MoWGe₂Si₂ (space group Cmmm) | DFT (PBE) | unit cell volume 174.3 Å³ | number of formula units Z 2
CdMg₂O₃ (space group Immm) | optB88-vdW | unit cell volume (12 atoms) 131.1 Å³
IrCo5 (space group P-62m) | MACE-MPA-0 (machine-learned potential) | unit cell volume 69.52 Å³ | number of formula units Z 1 | volume per atom 11.59 Å³
zinc-blende HgSe (space group F-43m) | Stillinger-Weber (force field) | unit cell volume (8 atoms) 225.2 Å³
Al₂GaLi₃O₆ (space group C2/m) | DFT (PBEsol) | unit cell volume 199.8 Å³ | number of atoms in the cell 24
Ru₈Ca₄SrBaSi₈ (space group P4̄2m) | DFT (r2SCAN) | unit cell volume 420.2 Å³ | number of atoms in the cell 22 | volume per atom 19.10 Å³
In₄Se₃S (space group P3m1) | PET-MAD-S 1.6+D3(BJ) (machine-learned potential) | unit cell volume 229.0 Å³ | number of formula units Z 1 | volume per atom 28.62 Å³
Sc₈Te (space group P6̄2m) | PET-OMat-S (machine-learned potential) | unit cell volume (9 atoms) 219.1 Å³